{"formula": "ZnSnP₁₄", "sg": "Pnma", "case": "electrons", "xc": "HSE", "Seebeck coefficient at 300 K (doping 1e+18 per cm³) [μV/K]": -633, "Seebeck coefficient at 300 K (doping 1e+19 per cm³) [μV/K]": -434, "Seebeck coefficient at 300 K (doping 1e+20 per cm³) [μV/K]": -236, "Seebeck coefficient at 300 K (doping 1e+21 per cm³) [μV/K]": -57}
{"formula": "Ba₃Si₆O₉N₄", "sg": "P3", "case": "holes", "xc": "r2SCAN + SOC", "remark": "The holes are so heavy that they may hop rather than move in bands, which the calculation assumes", "Seebeck coefficient at 300 K (doping 1e+18 per cm³) [μV/K]": 753, "Seebeck coefficient at 300 K (doping 1e+19 per cm³) [μV/K]": 555, "Seebeck coefficient at 300 K (doping 1e+20 per cm³) [μV/K]": 356, "Seebeck coefficient at 300 K (doping 1e+21 per cm³) [μV/K]": 154}
{"formula": "CaMg₃(CO₃)₄", "sg": "R32", "case": "electrons", "xc": "r2SCAN + SOC", "Seebeck coefficient at 300 K (doping 1e+18 per cm³) [μV/K]": -609, "Seebeck coefficient at 300 K (doping 1e+19 per cm³) [μV/K]": -411, "Seebeck coefficient at 300 K (doping 1e+20 per cm³) [μV/K]": -222, "Seebeck coefficient at 300 K (doping 1e+21 per cm³) [μV/K]": -84}
{"formula": "Y2S3", "sg": "Pnma", "case": "holes", "xc": "r2SCAN + SOC", "remark": "The undoped crystal's own electrons and holes change the coefficient by 10 μV/K or more up to 10¹⁸ per cm³ at 900 K, and the second set's often at heavier doping and lower temperature too. Those values hang on the gap, and on giving electrons and holes the same relaxation time. r2SCAN usually makes a gap too narrow. HSE06 gives these bands a gap of 1.44 eV", "Seebeck coefficient at 300 K (doping 1e+18 per cm³) [μV/K]": 475, "Seebeck coefficient at 300 K (doping 1e+19 per cm³) [μV/K]": 282, "Seebeck coefficient at 300 K (doping 1e+20 per cm³) [μV/K]": 131}
{"formula": "Sr(HSeO₃)₂", "sg": "P1̄", "case": "holes", "xc": "r2SCAN + SOC", "Seebeck coefficient at 300 K (doping 1e+18 per cm³) [μV/K]": 634, "Seebeck coefficient at 300 K (doping 1e+19 per cm³) [μV/K]": 437, "Seebeck coefficient at 300 K (doping 1e+20 per cm³) [μV/K]": 244, "Seebeck coefficient at 300 K (doping 1e+21 per cm³) [μV/K]": 83}
{"formula": "Ba3Hf2TiO9", "sg": "P-3m1", "case": "electrons", "xc": "HSE06 + SOC", "Seebeck coefficient at 300 K (doping 1e+18 per cm³) [μV/K]": -573, "Seebeck coefficient at 300 K (doping 1e+19 per cm³) [μV/K]": -377, "Seebeck coefficient at 300 K (doping 1e+20 per cm³) [μV/K]": -199, "Seebeck coefficient at 300 K (doping 1e+21 per cm³) [μV/K]": -83}
{"formula": "alphaII-VO(PO₄)", "case": "electrons", "xc": "r2SCAN + SOC", "remark": "The electrons are so heavy that they may hop rather than move in bands, which the calculation assumes", "Seebeck coefficient at 300 K (doping 1e+18 per cm³) [μV/K]": -736, "Seebeck coefficient at 300 K (doping 1e+19 per cm³) [μV/K]": -538, "Seebeck coefficient at 300 K (doping 1e+20 per cm³) [μV/K]": -342, "Seebeck coefficient at 300 K (doping 1e+21 per cm³) [μV/K]": -164}
{"formula": "monoclinic Cu₂SiS₃", "case": "holes", "xc": "HSE06 + SOC", "Seebeck coefficient at 300 K (doping 1e+18 per cm³) [μV/K]": 603, "Seebeck coefficient at 300 K (doping 1e+19 per cm³) [μV/K]": 406, "Seebeck coefficient at 300 K (doping 1e+20 per cm³) [μV/K]": 221, "Seebeck coefficient at 300 K (doping 1e+21 per cm³) [μV/K]": 84}
{"formula": "Ag₂HfTeO₆", "sg": "R3", "case": "holes", "xc": "HSE06 + SOC", "Seebeck coefficient at 300 K (doping 1e+18 per cm³) [μV/K]": 779, "Seebeck coefficient at 300 K (doping 1e+19 per cm³) [μV/K]": 580, "Seebeck coefficient at 300 K (doping 1e+20 per cm³) [μV/K]": 382, "Seebeck coefficient at 300 K (doping 1e+21 per cm³) [μV/K]": 188}
{"formula": "SmRh₃C", "sg": "Pm3̄m", "case": "holes", "xc": "r2SCAN + SOC", "remark": "The undoped crystal's own electrons and holes change the coefficient by 10 μV/K or more up to 10²⁰ per cm³ at 300 K, up to 10²¹ at 600 K and up to 10²¹ at 900 K, and the second set's often at heavier doping and lower temperature too. Those values, of which some even have their sign reversed, hang on the overlap, and on giving electrons and holes the same relaxation time. r2SCAN can close a real gap. In the DFT code and without spin-orbit coupling, HSE06 gives these bands no gap", "Seebeck coefficient at 300 K (doping 1e+18 per cm³) [μV/K]": -8, "Seebeck coefficient at 300 K (doping 1e+19 per cm³) [μV/K]": -8, "Seebeck coefficient at 300 K (doping 1e+20 per cm³) [μV/K]": -7, "Seebeck coefficient at 300 K (doping 1e+21 per cm³) [μV/K]": -2}
{"formula": "RbSbO2", "sg": "C2/c", "case": "holes", "xc": "r2SCAN + SOC", "Seebeck coefficient at 300 K (doping 1e+18 per cm³) [μV/K]": 733, "Seebeck coefficient at 300 K (doping 1e+19 per cm³) [μV/K]": 535, "Seebeck coefficient at 300 K (doping 1e+20 per cm³) [μV/K]": 337, "Seebeck coefficient at 300 K (doping 1e+21 per cm³) [μV/K]": 144}
{"formula": "Te", "sg": "R3̄", "case": "holes", "xc": "HSE06 + SOC", "Seebeck coefficient at 300 K (doping 1e+18 per cm³) [μV/K]": 542, "Seebeck coefficient at 300 K (doping 1e+19 per cm³) [μV/K]": 348, "Seebeck coefficient at 300 K (doping 1e+20 per cm³) [μV/K]": 182, "Seebeck coefficient at 300 K (doping 1e+21 per cm³) [μV/K]": 72}
{"formula": "LaPdSbO6", "sg": "P312", "case": "holes", "xc": "HSE06 + SOC", "Seebeck coefficient at 300 K (doping 1e+18 per cm³) [μV/K]": 686, "Seebeck coefficient at 300 K (doping 1e+19 per cm³) [μV/K]": 488, "Seebeck coefficient at 300 K (doping 1e+20 per cm³) [μV/K]": 298, "Seebeck coefficient at 300 K (doping 1e+21 per cm³) [μV/K]": 149}
{"formula": "Sc2(SO4)3", "sg": "R-3c", "case": "electrons", "xc": "r2SCAN + SOC", "remark": "The electrons are so heavy that they may hop rather than move in bands, which the calculation assumes", "Seebeck coefficient at 300 K (doping 1e+18 per cm³) [μV/K]": -742, "Seebeck coefficient at 300 K (doping 1e+19 per cm³) [μV/K]": -543, "Seebeck coefficient at 300 K (doping 1e+20 per cm³) [μV/K]": -346, "Seebeck coefficient at 300 K (doping 1e+21 per cm³) [μV/K]": -154}
{"formula": "CdZn2S3", "sg": "Cc", "case": "holes", "xc": "r2SCAN + SOC", "Seebeck coefficient at 300 K (doping 1e+18 per cm³) [μV/K]": 590, "Seebeck coefficient at 300 K (doping 1e+19 per cm³) [μV/K]": 393, "Seebeck coefficient at 300 K (doping 1e+20 per cm³) [μV/K]": 210, "Seebeck coefficient at 300 K (doping 1e+21 per cm³) [μV/K]": 70}
{"formula": "Ca₂CuZn₂P₃", "sg": "P6₃/mmc", "case": "holes", "xc": "HSE06 + SOC", "Seebeck coefficient at 300 K (doping 1e+18 per cm³) [μV/K]": 441, "Seebeck coefficient at 300 K (doping 1e+19 per cm³) [μV/K]": 252, "Seebeck coefficient at 300 K (doping 1e+20 per cm³) [μV/K]": 101}